{"formula": "Ba3Bi0.75Sb0.25N", "sg": "P63/mmc", "case": "configurationally random alloy", "xc": "HSE06", "band gap from the valence band maximum to the conduction band edge near k = (0, 0, 0.21) [eV]": 1.53}
{"formula": "Hf0.5Ti0.5S3", "sg": "P21/m", "case": "configurationally random alloy", "xc": "HSE06", "band gap from the valence band maximum to the conduction band edge near k = (0.2, 0, −0.05) [eV]": 1.69, "E_c(k) − E_VBM at zone-boundary k = (0.5, 0, −0.5) [eV]": 1.88, "E_c(k) − E_VBM at zone-boundary k = (0.5, 0, 0) [eV]": 1.90}